Computed values

YbSnAs (space group No. 129) was studied in r2SCAN (remark: the magnetic order is undecided), where its largest atomic moment equals 0.18 μB, its magnetisation equals 0.00 T, its size of the spin polarisation at Fermi level equals 0.0 % and its lead of parallel spins over the best other order equals -1 meV per magnetic atom.

carbon-doped GaAs grown at 725 °C and anion share 0 with a dopant concentration of 10^19.25 cm⁻³ was studied in VASP (PBEsol with hybrid band edges) (remark: in holes, at the solubility limit), where its log10 of the doping limit per cm³ equals 16.09.